{"compound": "LaPt5Si3 (lanthanum platinum silicide)", "space_group": "Cmcm, no. 63", "method": "r2SCAN", "plasma frequency [eV]": 3.08, "rms Fermi velocity [×10⁵ m/s]": 4.52, "resistivity times mean free path [×10⁻¹⁶ Ω m²]": 25.7, "lowest plasma frequency [eV]": 2.48, "highest plasma frequency [eV]": 3.85, "resistivity times mean free path along best axis [×10⁻¹⁶ Ω m²]": 18.1}
{"compound": "Fe-Ir compound FeIr3", "space_group": "Pm-3m, no. 221", "method": "r2SCAN", "plasma frequency [eV]": 5.01, "rms Fermi velocity [×10⁵ m/s]": 3.72, "resistivity times mean free path [×10⁻¹⁶ Ω m²]": 8.42}
{"compound": "Ba4Se2IBr", "space_group": "P2/m", "method": "r2SCAN+rVV10", "plasma frequency [eV]": 3.36, "rms Fermi velocity [×10⁵ m/s]": 5.98, "resistivity times mean free path [×10⁻¹⁶ Ω m²]": 27.5, "lowest plasma frequency [eV]": 3.27, "highest plasma frequency [eV]": 3.48, "resistivity times mean free path along best axis [×10⁻¹⁶ Ω m²]": 26.1}
{"compound": "VP3 (vanadium phosphide)", "space_group": "Imm2, no. 44", "method": "r2SCAN", "plasma frequency [eV]": 0.88, "rms Fermi velocity [×10⁵ m/s]": 2.73, "resistivity times mean free path [×10⁻¹⁶ Ω m²]": 196, "lowest plasma frequency [eV]": 0.75, "highest plasma frequency [eV]": 0.96, "resistivity times mean free path along best axis [×10⁻¹⁶ Ω m²]": 176}
{"compound": "Y2Pd3ZnGe4 (yttrium palladium zinc germanide)", "space_group": "P-4m2, no. 115", "method": "r2SCAN", "plasma frequency [eV]": 4.52, "rms Fermi velocity [×10⁵ m/s]": 6.93, "resistivity times mean free path [×10⁻¹⁶ Ω m²]": 17.3, "lowest plasma frequency [eV]": 3.86, "highest plasma frequency [eV]": 4.82, "resistivity times mean free path along best axis [×10⁻¹⁶ Ω m²]": 15.5}
{"compound": "SrNi3", "space_group": "Pmmn", "method": "r2SCAN", "plasma frequency [eV]": 3.67, "rms Fermi velocity [×10⁵ m/s]": 3.80, "resistivity times mean free path [×10⁻¹⁶ Ω m²]": 16.5, "lowest plasma frequency [eV]": 1.45, "highest plasma frequency [eV]": 4.62, "resistivity times mean free path along best axis [×10⁻¹⁶ Ω m²]": 10.5}
{"compound": "PdPt2Be3", "space_group": "P-3m1", "method": "r2SCAN", "plasma frequency [eV]": 6.72, "rms Fermi velocity [×10⁵ m/s]": 6.94, "resistivity times mean free path [×10⁻¹⁶ Ω m²]": 9.67, "lowest plasma frequency [eV]": 6.69, "highest plasma frequency [eV]": 6.73, "resistivity times mean free path along best axis [×10⁻¹⁶ Ω m²]": 9.39}
{"compound": "Ca-Rh-Al compound CaRh2Al2", "space_group": "P4/mbm, no. 127", "method": "r2SCAN", "plasma frequency [eV]": 4.50, "rms Fermi velocity [×10⁵ m/s]": 6.90, "resistivity times mean free path [×10⁻¹⁶ Ω m²]": 17.3, "lowest plasma frequency [eV]": 4.45, "highest plasma frequency [eV]": 4.60, "resistivity times mean free path along best axis [×10⁻¹⁶ Ω m²]": 15.6}
{"compound": "Y2Ru5InB2 (yttrium ruthenium indium boride)", "space_group": "P4/mbm, no. 127", "method": "r2SCAN", "plasma frequency [eV]": 3.51, "rms Fermi velocity [×10⁵ m/s]": 2.89, "resistivity times mean free path [×10⁻¹⁶ Ω m²]": 13.6, "lowest plasma frequency [eV]": 2.52, "highest plasma frequency [eV]": 4.92, "resistivity times mean free path along best axis [×10⁻¹⁶ Ω m²]": 7.88}
{"compound": "Pd6AlSb2 (palladium aluminum antimonide)", "space_group": "P-62m, no. 189", "method": "r2SCAN", "plasma frequency [eV]": 3.78, "rms Fermi velocity [×10⁵ m/s]": 7.24, "resistivity times mean free path [×10⁻¹⁶ Ω m²]": 26.3, "lowest plasma frequency [eV]": 3.74, "highest plasma frequency [eV]": 3.80, "resistivity times mean free path along best axis [×10⁻¹⁶ Ω m²]": 24.8}
{"compound": "DyFeSi (dysprosium iron silicide)", "space_group": "P4/nmm, no. 129", "method": "r2SCAN", "plasma frequency [eV]": 1.99, "rms Fermi velocity [×10⁵ m/s]": 1.81, "resistivity times mean free path [×10⁻¹⁶ Ω m²]": 26.3, "lowest plasma frequency [eV]": 1.92, "highest plasma frequency [eV]": 2.14, "resistivity times mean free path along best axis [×10⁻¹⁶ Ω m²]": 23.5}
{"compound": "Ba-Mg-Au-In compound Ba2MgAu4In3", "space_group": "P-4m2, no. 115", "method": "r2SCAN", "plasma frequency [eV]": 4.07, "rms Fermi velocity [×10⁵ m/s]": 4.94, "resistivity times mean free path [×10⁻¹⁶ Ω m²]": 16.4, "lowest plasma frequency [eV]": 3.93, "highest plasma frequency [eV]": 4.14, "resistivity times mean free path along best axis [×10⁻¹⁶ Ω m²]": 15.0}
{"compound": "CoRhSb2 (cobalt rhodium antimonide)", "space_group": "P-3m1, no. 164", "method": "r2SCAN", "plasma frequency [eV]": 4.68, "rms Fermi velocity [×10⁵ m/s]": 5.65, "resistivity times mean free path [×10⁻¹⁶ Ω m²]": 13.3, "lowest plasma frequency [eV]": 4.07, "highest plasma frequency [eV]": 4.96, "resistivity times mean free path along best axis [×10⁻¹⁶ Ω m²]": 11.8}
{"compound": "Sc2NbRh5B2 (scandium niobium rhodium boride)", "space_group": "P4/mbm, no. 127", "method": "r2SCAN", "plasma frequency [eV]": 3.83, "rms Fermi velocity [×10⁵ m/s]": 4.59, "resistivity times mean free path [×10⁻¹⁶ Ω m²]": 16.8, "lowest plasma frequency [eV]": 1.95, "highest plasma frequency [eV]": 6.03, "resistivity times mean free path along best axis [×10⁻¹⁶ Ω m²]": 7.24}
{"compound": "HfNb2Ge2 (hafnium niobium germanide)", "space_group": "P4/mbm, no. 127", "method": "r2SCAN", "plasma frequency [eV]": 2.59, "rms Fermi velocity [×10⁵ m/s]": 4.35, "resistivity times mean free path [×10⁻¹⁶ Ω m²]": 33.5, "lowest plasma frequency [eV]": 2.40, "highest plasma frequency [eV]": 2.93, "resistivity times mean free path along best axis [×10⁻¹⁶ Ω m²]": 26.1}
{"compound": "W-Ni-Pt compound WNi4Pt5", "space_group": "P4/mmm, no. 123", "method": "r2SCAN", "plasma frequency [eV]": 4.93, "rms Fermi velocity [×10⁵ m/s]": 3.64, "resistivity times mean free path [×10⁻¹⁶ Ω m²]": 8.18, "lowest plasma frequency [eV]": 2.65, "highest plasma frequency [eV]": 5.74, "resistivity times mean free path along best axis [×10⁻¹⁶ Ω m²]": 5.94}